Sn₃Ti₄CaO₁₂ [#59] / r2SCAN, harmonic, at constant volume / harmonic heat capacity at 298 K by r2SCAN: 392 J/(mol K)
CaHfN2 [R-3m] / r2SCAN, harmonic, at constant volume / harmonic heat capacity at 298 K by r2SCAN: 78.8 J/(mol K)
rock-salt ScS [Fm-3m] / r2SCAN, harmonic, at constant volume / harmonic heat capacity at 298 K by r2SCAN: 44.8 J/(mol K)
Cr₁₂GaN₆ [#148] / r2SCAN, harmonic, at constant volume / harmonic heat capacity at 298 K by r2SCAN: 372 J/(mol K)
TeBr [#12] / r2SCAN+rVV10, harmonic, at constant volume / harmonic heat capacity at 298 K by r2SCAN: 48.8 J/(mol K)
Zr₅HfN₆ [#12] / r2SCAN, harmonic, at constant volume / harmonic heat capacity at 298 K by r2SCAN: 238 J/(mol K)
B1 HfN / r2SCAN, harmonic, at constant volume / harmonic heat capacity at 298 K by r2SCAN: 39.8 J/(mol K); vs expt.: heat capacity = 39.4 J/(mol K) (298.15 K)
LaHSiO₃ [#190] / r2SCAN, harmonic, at constant volume / harmonic heat capacity at 298 K by r2SCAN: 93.0 J/(mol K)
Pd₃Te₂ [#155] / r2SCAN, harmonic, at constant volume / harmonic heat capacity at 298 K by r2SCAN: 120.5 J/(mol K)
Cd₃Cu₂P₁₀ [#160] / r2SCAN, harmonic, at constant volume / harmonic heat capacity at 298 K by r2SCAN: 322 J/(mol K)
η-carbide-type Zn₃Ti₃O / r2SCAN, harmonic, at constant volume / harmonic heat capacity at 298 K by r2SCAN: 155.4 J/(mol K)
InSb₄Te₇ [#164] / r2SCAN+rVV10, harmonic, at constant volume / harmonic heat capacity at 298 K by r2SCAN: 294 J/(mol K)
Li5Sr2Mg2O2F9 [P4mm] / r2SCAN, harmonic, at constant volume / harmonic heat capacity at 298 K by r2SCAN: 410 J/(mol K)
3C-GaP / r2SCAN+rVV10, harmonic, at constant volume / harmonic heat capacity at 298 K by r2SCAN: 43.2 J/(mol K); vs expt.: heat capacity = 43.2 J/(mol K) (300 K)
SnZnCu₂Se₂S₂ [#42] / r2SCAN, harmonic, at constant volume / harmonic heat capacity at 298 K by r2SCAN: 186.4 J/(mol K)
In₃Pt₄La₂ [#12] / r2SCAN, harmonic, at constant volume / harmonic heat capacity at 298 K by r2SCAN: 219.6 J/(mol K)
TaIrSr₂O₆ [#14] / r2SCAN, harmonic, at constant volume / harmonic heat capacity at 298 K by r2SCAN: 198 J/(mol K)
Ba2LuZrHO5 [Pmma] / r2SCAN, harmonic, at constant volume / harmonic heat capacity at 298 K by r2SCAN: 200 J/(mol K)
orthorhombic IrSi / r2SCAN, harmonic, at constant volume / harmonic heat capacity at 298 K by r2SCAN: 43.8 J/(mol K)
Rh5Sn3 [Pbam] / r2SCAN, harmonic, at constant volume / harmonic heat capacity at 298 K by r2SCAN: 191.2 J/(mol K)
Pt₂MoTi [#63] / r2SCAN, harmonic, at constant volume / harmonic heat capacity at 298 K by r2SCAN: 94.0 J/(mol K)
Be₈Ni₄Co [#166] / r2SCAN, harmonic, at constant volume / harmonic heat capacity at 298 K by r2SCAN: 240 J/(mol K)
Hf3GeO8 [I-42m] / r2SCAN, harmonic, at constant volume / harmonic heat capacity at 298 K by r2SCAN: 220 J/(mol K)
Sn2Te5 [C2/m] / r2SCAN+rVV10, harmonic, at constant volume / harmonic heat capacity at 298 K by r2SCAN: 171.5 J/(mol K)
Ti₂HfB₆ [#166], element: Hf / r2SCAN+rVV10, harmonic, at constant volume / harmonic heat capacity at 298 K by r2SCAN: 135.0 J/(mol K)
cotunnite-type SrH₂ / r2SCAN+rVV10, harmonic, at constant volume / harmonic heat capacity at 298 K by r2SCAN: 40.8 J/(mol K); vs expt.: heat capacity = 9.61 cal/(mol K) (298.15 K)
BiAlB₂O₆ [#148] / r2SCAN, harmonic, at constant volume / harmonic heat capacity at 298 K by r2SCAN: 155 J/(mol K)
Nb₃Si [#82] / r2SCAN, harmonic, at constant volume / harmonic heat capacity at 298 K by r2SCAN: 90.4 J/(mol K)
OsTaP [#62] / r2SCAN, harmonic, at constant volume / harmonic heat capacity at 298 K by r2SCAN: 67.5 J/(mol K)
Hf₃Y₅N₈ [#166] / r2SCAN, harmonic, at constant volume / harmonic heat capacity at 298 K by r2SCAN: 323 J/(mol K)
Gd4Te7 [P2] / r2SCAN+rVV10, harmonic, at constant volume / harmonic heat capacity at 298 K by r2SCAN: 268 J/(mol K)
C14 Laves phase Au₂K / r2SCAN, harmonic, at constant volume / harmonic heat capacity at 298 K by r2SCAN: 73.2 J/(mol K)